With r2SCAN, we obtain for Ag1 Ca8 Zn2 (No. 12) a number of 4d electrons per silver atom in filled states of 9.9, a mean energy of the filled silver 4d states measured from the Fermi level of -4.86 eV, a number of 3d electrons per zinc atom in filled states of 10 and a mean energy of the filled zinc 3d states measured from the Fermi level of -7.02 eV.
With r2SCAN, we obtain for Ir1 Na4 O8 Pd3 (No. 12) a number of 4d electrons per palladium atom in filled states of 8.4, a mean energy of the filled palladium 4d states measured from the Fermi level of -3.39 eV, a number of 5d electrons per iridium atom in filled states of 6.7, a mean energy of the filled iridium 5d states measured from the Fermi level of -3.73 eV, a number of 2p electrons per oxygen atom in filled states of 5.0 and a mean energy of the filled oxygen 2p states measured from the Fermi level of -4.38 eV.
With r2SCAN+rVV10, we obtain for C20H12N2O8 (No. 2) a number of 2p electrons per carbon atom in filled states of 2.4, an occupied C 2p band centre relative to the VBM of -5.88 eV, a number of 1s electrons per hydrogen atom in filled states of 0.6, an occupied H 1s band centre relative to the VBM of -7.42 eV, a number of 2p electrons per oxygen atom in filled states of 4.7 and an occupied O 2p band centre relative to the VBM of -4.53 eV.
Calculations on Ca1 Ir4 Si3 (No. 123) with r2SCAN yield a number of 5d electrons per iridium atom in filled states of 8.2, a mean energy of the filled iridium 5d states measured from the Fermi level of -3.07 eV, a number of 3p electrons per silicon atom in filled states of 2.9 and a mean energy of the filled silicon 3p states measured from the Fermi level of -4.38 eV.
Calculations on Bi1 Mg4 Pd15 (No. 123) with r2SCAN yield a number of 4d electrons per palladium atom in filled states of 9.4, a mean energy of the filled palladium 4d states measured from the Fermi level of -2.56 eV, a number of 6s electrons per bismuth atom in filled states of 1.8, a mean energy of the filled bismuth 6s states measured from the Fermi level of -11.06 eV, a number of 6p electrons per bismuth atom in filled states of 2.9 and a mean energy of the filled bismuth 6p states measured from the Fermi level of -4.58 eV.
With r2SCAN, we obtain for Al4 Cr2 Zr1 (No. 139) a number of 4d electrons per zirconium atom in filled states of 3.3, a mean energy of the filled zirconium 4d states measured from the Fermi level of -1.88 eV, a number of 3d electrons per chromium atom in filled states of 5.1, a mean energy of the filled chromium 3d states measured from the Fermi level of -2.53 eV, a number of 3p electrons per aluminum atom in filled states of 2.3 and a mean energy of the filled aluminum 3p states measured from the Fermi level of -3.57 eV.
With r2SCAN, we obtain for Ge1 Ti2 (No. 189) a number of 3d electrons per titanium atom in filled states of 2.9, a mean energy of the filled titanium 3d states measured from the Fermi level of -1.36 eV, a number of 4s electrons per germanium atom in filled states of 1.4, a mean energy of the filled germanium 4s states measured from the Fermi level of -9.07 eV, a number of 4p electrons per germanium atom in filled states of 3.3 and a mean energy of the filled germanium 4p states measured from the Fermi level of -2.96 eV.
Calculations on Mg2 Pt3 Zr1 (No. 123) with r2SCAN yield a number of 4d electrons per zirconium atom in filled states of 3.1, a mean energy of the filled zirconium 4d states measured from the Fermi level of -2.85 eV, a number of 5d electrons per platinum atom in filled states of 9.2 and a mean energy of the filled platinum 5d states measured from the Fermi level of -3.67 eV.
Calculations on Cd1 Cs1 H5 K2 (No. 140) with r2SCAN yield a number of 5p electrons per cesium atom in filled states of 6.0, an occupied Cs 5p band centre relative to the VBM of -8.02 eV, a number of 3p electrons per potassium atom in filled states of 6.0, an occupied K 3p band centre relative to the VBM of -13.68 eV, a number of 4d electrons per cadmium atom in filled states of 10 and an occupied Cd 4d band centre relative to the VBM of -7.66 eV.
Calculations on Sc2Ti4Zn3N3 (C2/c) with r2SCAN yield a number of 2p electrons per nitrogen atom in filled states of 4.2 and a mean energy of the filled nitrogen 2p states measured from the Fermi level of -5.03 eV.
With r2SCAN, we obtain for Ir1 P1 Rh1 (No. 216) a number of 4d electrons per rhodium atom in filled states of 8.2, a mean energy of the filled rhodium 4d states measured from the Fermi level of -3.10 eV, a number of 5d electrons per iridium atom in filled states of 7.9, a mean energy of the filled iridium 5d states measured from the Fermi level of -3.35 eV, a number of 3p electrons per phosphorus atom in filled states of 3.3 and a mean energy of the filled phosphorus 3p states measured from the Fermi level of -6.29 eV.
With r2SCAN, we obtain for Ca13Pt2 (P-1) a number of 5d electrons per platinum atom in filled states of 9.6 and a mean energy of the filled platinum 5d states measured from the Fermi level of -3.39 eV.